Formula	Symmetry	Functional	Allen-Dynes logarithmic average frequency ω<sub>ln</sub> calculated with the r2SCAN functional [meV]	r2SCAN London penetration depth λ<sub>L</sub> in the clean limit [nm]	Coherence length ξ of the defect-free superconductor calculated with the r2SCAN functional [nm]	r2SCAN superconducting gap anisotropy on the Fermi surface [%]	Electron–phonon coupling constant times mean square phonon energy in r2SCAN [meV²]
Zr<sub>5</sub>Sc<sub>3</sub>N<sub>8</sub>	R-3m, no. 166	r2SCAN	32.0	45	91	59	1073